Simulation summary

crystal, space group, system, method, remark, result, measured
RbBeCl3, "C2/m, no. 12", -, r2SCAN+rVV10, -, field gradient Vzz (Rb) 1.62 ×10²¹ V/m²; field gradient's asymmetry (Rb) 0.64; quadrupole coupling size (Rb) 5.24 MHz; highest NQR line (Rb) 2.79 MHz; field gradient Vzz (Be) -0.25 ×10²¹ V/m²; field gradient's asymmetry (Be) 0.94, -
La4Os6O19, "I23, no. 197", -, DFT (r2SCAN), -, calculated band gap with spin-orbit coupling 0.00 eV, -
SbS2, "C2/m, no. 12", -, r2SCAN+rVV10, -, nearest neighbours (S–S) 2.06 Å; nearest neighbours (Sb–S) 2.45 Å, -
Zn3B7O13F, "R3c, no. 161", at T = 300 K, DFT (r2SCAN), -, median free path (heat carriers) 58 nm; median speed (heat carriers) 4.4 km/s; median lifetime (heat carriers) 12 ps, -
La7PS5, "Cmcm, no. 63", -, r2SCAN+rVV10, -, field gradient Vzz (P) 2.72 ×10²¹ V/m²; field gradient's asymmetry (P) 0.60, -
CaMgGe, "Pnma, no. 62", -, r2SCAN + SOC, "The undoped crystal's own electrons and holes change the coefficient by 10 μV/K or more up to 10¹⁸ per cm³ at 300 K, up to 10¹⁹ at 600 K and up to 10²⁰ at 900 K, and the second set's often at heavier doping and lower temperature too. Those values, of which some even have their sign reversed, hang on the gap, and on giving electrons and holes the same relaxation time. r2SCAN usually makes a gap too narrow. HSE06 gives these bands a gap of 0.27 eV", "undoped conductivity over relaxation time (a, 300 K) 0.094 ×10¹⁸ per Ω m s; undoped conductivity over relaxation time (a, 600 K) 1.1 ×10¹⁸ per Ω m s; undoped conductivity over relaxation time (a, 900 K) 3.0 ×10¹⁸ per Ω m s; undoped conductivity over relaxation time (b, 600 K) 0.83 ×10¹⁸ per Ω m s; undoped conductivity over relaxation time (b, 900 K) 3.3 ×10¹⁸ per Ω m s", -
Ge2S3Te, "P3m1, no. 156", -, r2SCAN+rVV10, -, volume 22 Å³ per atom, -
In3GaF6, "Fmmm, no. 69", electron carriers, r2SCAN + SOC, -, Seebeck coefficient at 900 K (doping 1e+18 per cm³) -683 μV/K; Seebeck coefficient at 900 K (doping 1e+19 per cm³) -488 μV/K; Seebeck coefficient at 900 K (doping 1e+20 per cm³) -293 μV/K; Seebeck coefficient at 900 K (doping 1e+21 per cm³) -112 μV/K, -
CaEu2Al6Ge6, "P-31m, no. 162", "(0001) biaxial strain, ε = -1.5%", DFT (PBEsol), -, strain normal to the (0001) plane 1.073 %, -
KMgAlIrO6, "P312, no. 149", -, r2SCAN+rVV10, -, density 4.45 g/cm³; energy above competing phases 112 meV/atom; cohesive energy 5.11 eV/atom, -
orthorhombic Sr2VO4, -, "(100) slab, outermost layer O, subsurface Sr, SrO, SrO, VO, O, O, VO, SrO, SrO, Sr, O and SrO2, from the bulk band edges", r2SCAN+U, "The ionisation energy lies outside the usual range, so it may be wrong", surface ionization energy 1.7 eV, -
HfPtAu, "I4mm, no. 107", -, DFT (r2SCAN), -, field gradient's asymmetry (Hf) 0.00, -
Rb2VI3F, Immm, -, DFT (PBEsol), without LO-TO splitting, highest zone-center phonon 304 cm⁻¹, -
K2GeF6, P63mc, -, DFT (r2SCAN), -, refractive indices for light polarised (across c) 1.412; refractive indices for light polarised (along c) 1.405, "K2GeF6 (P-3m1): refractive index = 1.383 (single crystal, at 589 nm, in the basal plane); K2GeF6 (hexagonal): refractive index = 1.381 (at 589 nm, along c)"
Au0.508Ir0.492, "Fm-3m, no. 225", configurationally random alloy, DFT (r2SCAN), -, formation energy 0.4 eV per atom, -
NiAu2Zn, "Fm-3m, no. 225", -, optB88-vdW, -, volume 15 Å³ per atom, -
ZrRu2 on InAs(001), -, -, DFT (r2SCAN), -, interface energy 0.49 J/m², -
RuOBr2, "Immm, no. 71", -, r2SCAN+rVV10, -, formation energy -0.7 eV per atom, -
K2LaHoS4, P2/m, -, r2SCAN+rVV10, -, nearest neighbours (Ho–S) 2.75 Å; nearest neighbours (La–S) 2.87 Å; nearest neighbours (K–S) 3.15 Å, -
PtCu2Au3, "C2/m, no. 12", -, DFT (r2SCAN), -, states at the Fermi level 0.30 per eV per atom, -
TlCd(NO2)3, R3, interstitial H, hybrid DFT (HSE06), -, transition level above valence band (+1/0) 2.04 eV; transition level below conduction band (+1/0) 1.82 eV; transition level above valence band (0/-1) 2.53 eV; transition level below conduction band (0/-1) 1.32 eV, -
post-perovskite NaNiF3, -, -, r2SCAN+U, -, distance to the next valence band of its spin 0.02 eV, -
Sc3RuPd2Ga3, "P-62m, no. 189", -, DFT (r2SCAN), -, reflectance (450 nm) 48 %; reflectance (550 nm) 46 %; reflectance (633 nm) 45 %; reflectance (650 nm) 44 %, -
K3Cd2SbO6, "C2/m, no. 12", Sb_Cd, hybrid DFT (HSE06), -, transition level above valence band (+3/+1) 2.05 eV; transition level below conduction band (+3/+1) 1.28 eV, -
MgAu(100) (Pm-3m) deposited on ZrO2(100) (Pca2_1), -, -, r2SCAN+rVV10 with HSE06 band edges, this method failed a lab check: a barrier's change between two metals on one substrate, electron barrier 0.69 eV; hole barrier 4.81 eV, -
TaFe2Ru, "P4mm, no. 99", -, DFT (r2SCAN), -, quadrupole coupling size (Ru) 30.8 MHz; highest NQR line (Ru) 9.24 MHz, -
NiCuSi2, "I-4m2, no. 119", -, DFT (r2SCAN), -, magnetic moment 0.0 μB per atom, -
AlNbMoO7, "P2_12_12, no. 18", -, r2SCAN+rVV10, -, magnetic moment 0.0 μB per atom, -
TiRuAgAl, "I-4m2, no. 119", "neutral Ag_Ti, 36-atom simulation cell", DFT (r2SCAN), -, density of states within about 0.4 eV of the Fermi level 0.461 states/eV per atom, -
Ba2PtGa3, "Pmm2, no. 25", -, DFT (r2SCAN), -, elastic constant (C11) 89.7 GPa; elastic constant (C12) 22.3 GPa; elastic constant (C13) 42.5 GPa; elastic constant (C22) 69.4 GPa; elastic constant (C23) 32.7 GPa; elastic constant (C33) 88.7 GPa, -
Ti2ZrMo2, "R-3m, no. 166", -, EAM (force field), -, bulk modulus 150 GPa, -
Sn(PO4)F, "Pnma, no. 62", electron carriers, HSE06 + SOC, -, highest power factor over relaxation time (300 K) 3.0 ×10¹⁰ W/(m K² s); highest power factor over relaxation time (600 K) 8.3 ×10¹⁰ W/(m K² s); highest power factor over relaxation time (900 K) 15 ×10¹⁰ W/(m K² s), -